First-principles data

When AgBi2F8 in C2/m is calculated with HSE, the calculated least direct gap is 2.21 eV and the calculated band gap with spin-orbit coupling is 2.13 eV.
When cubic K2NpTaO6 (potassium neptunium tantalum oxide) in Fm-3m is calculated with HSE, the calculated least direct gap is 2.67 eV.
We ran HSE on Tl2TeAt4 in I4/mmm and found that its calculated least direct gap is 1.70 eV, its calculated band gap with spin-orbit coupling is 0.98 eV and its calculated least direct gap with spin-orbit coupling is 0.98 eV.
When monoclinic Sm3BiO3 (samarium bismuth oxide) in C2/m is calculated with HSE (remark: 4f levels left out), the calculated least direct gap is 1.12 eV, the calculated band gap with spin-orbit coupling is 0.66 eV and the calculated least direct gap with spin-orbit coupling is 1.00 eV.